Calculated properties

HSE06 run on CuBS2 in Pmc21, No. 26 finished: bulk modulus in HSE06 = 114 GPa, shear modulus in HSE06 = 64 GPa, Young's modulus in HSE06 = 161 GPa
HSE06 run on chrysoberyl (beryllium aluminum oxide) finished: bulk modulus in HSE06 = 238 GPa, shear modulus in HSE06 = 163 GPa, Young's modulus in HSE06 = 397 GPa [expt.: bulk modulus 242 GPa (olivine, single crystal, 300 K, isothermal, K' fixed at 4, natural sample, high-pressure X-ray diffraction), shear modulus 158.58 GPa (olivine, 298 K, Hill average from single-crystal constants, ultrasonic pulse), Young's modulus 470 GPa (chrysoberyl, single crystal, approximate value)]
HSE06 run on MgBe6C2N2 in R-3m, No. 166 finished: bulk modulus in HSE06 = 204 GPa, shear modulus in HSE06 = 207 GPa, Young's modulus in HSE06 = 465 GPa